Simulation summary

With r²SCAN+rVV10 with HSE06 band edges, we obtain for a Cmcm Y3Ge4(001)/Pnma Sb2S3(100) Schottky contact (remark: this method failed a lab check: a barrier's change between two metals on one substrate) an E_c − E_F at the interface of 0.116 eV and an E_F − E_v at the interface of 1.67 eV. With r²SCAN+rVV10 with HSE06 band edges, we obtain for an Im-3m Fe(100)/I4/mmm Ba2ZnN2(001) Schottky contact (remark: this method failed a lab check: a barrier's change between two metals on one substrate) an E_c − E_F at the interface of 0.08 eV and an E_F − E_v at the interface of 1.10 eV. With r²SCAN with HSE06 band edges, we obtain for Sc3Si5 on Si(110), with segregated Ag (remark: this method failed its lab check) an E_c − E_F at the interface of 0.57 eV and an E_F − E_v at the interface of 0.55 eV. With r²SCAN+rVV10 with HSE06 band edges, we obtain for a Cu3Au(111) coating on TeO2(101) (paratellurite type) an E_c − E_F at the interface of 1.52 eV. Calculations on Pm-3m NdZn(110) on Fd-3m La2Hf2O7(110) with r²SCAN+rVV10 with HSE06 band edges (remark: this method failed a lab check: a barrier's change between two metals on one substrate; 4f levels left out) yield an E_c − E_F at the interface of 1.43 eV and an E_F − E_v at the interface of 4.47 eV. With r²SCAN+rVV10 with HSE06 band edges, we obtain for a P4/mmm FePd(100)/R-3m Th3N4(0001) Schottky contact (remark: this method failed a lab check: a barrier's change between two metals on one substrate) an E_c − E_F at the interface of 0.325 eV and an E_F − E_v at the interface of 1.91 eV. With r²SCAN+rVV10 with HSE06 band edges, we obtain for a Fm-3m Pt(100)/Pnma YScO3(001) Schottky contact, lattice match 4 (remark: this method failed a lab check: a barrier's change between two metals on one substrate) an E_c − E_F at the interface of 3.77 eV and an E_F − E_v at the interface of 2.54 eV. Calculations on a Pm-3n Mo3Ge(110)/P3221 SiO2(01-11) Schottky contact with r²SCAN+rVV10 with HSE06 band edges (remark: this method failed a lab check: a barrier's change between two metals on one substrate) yield an E_c − E_F at the interface of 2.83 eV and an E_F − E_v at the interface of 5.04 eV. Calculations on ML MoSe2 on a Pd(111) electrode with r²SCAN+rVV10 with HSE06 band edges (remark: this method failed a lab check: a barrier's change between two contacts, against spectra) yield an E_c − E_F at the interface of 1.03 eV and an E_F − E_v at the interface of 0.775 eV. With r²SCAN+rVV10 with HSE06 band edges, we obtain for a Pnma NiSi(001)/Ia-3 Mg3P2(110) Schottky contact (remark: this method failed a lab check: a barrier's change between two metals on one substrate) an E_c − E_F at the interface of 0.495 eV and an E_F − E_v at the interface of 1.74 eV. Calculations on a C2/m CuAl(11-2)/Fm-3m ZrO2(110) Schottky contact with r²SCAN+rVV10 with HSE06 band edges (remark: this method failed a lab check: a barrier's change between two metals on one substrate) yield an E_c − E_F at the interface of 0.36 eV and an E_F − E_v at the interface of 4.64 eV. With r²SCAN+rVV10 with HSE06 band edges, we obtain for Ru(0001) on ZrO2(101) (tetragonal zirconia structure) an E_c − E_F at the interface of 1.78 eV. With r²SCAN+rVV10 with HSE06 band edges, we obtain for a TiN(001) coating on SnO2(110) (rutile type) an E_c − E_F at the interface of -0.87 eV. With r²SCAN with HSE06 band edges, we obtain for a Ni2Si contact on InAlP2(110) (remark: this method failed a lab check: a barrier's change between two contacts on one III–V crystal; this method failed a lab check: a barrier's change between two nitrides or other such compounds on Si or Ge) an E_c − E_F at the interface of 1.08 eV and an E_F − E_v at the interface of 1.15 eV. With r²SCAN+rVV10 with HSE06 band edges, we obtain for a Pm-3m ScPd3(111)/R-3m Al4C3(0001) Schottky contact (remark: this method failed a lab check: a barrier's change between two metals on one substrate) an E_c − E_F at the interface of 0.78 eV and an E_F − E_v at the interface of 1.36 eV. Calculations on a Fm-3m Cu(111)/I4/mmm La2O2Te(101) Schottky contact with r²SCAN+rVV10 with HSE06 band edges (remark: this method failed a lab check: a barrier's change between two metals on one substrate) yield an E_c − E_F at the interface of 1.82 eV and an E_F − E_v at the interface of 0.798 eV.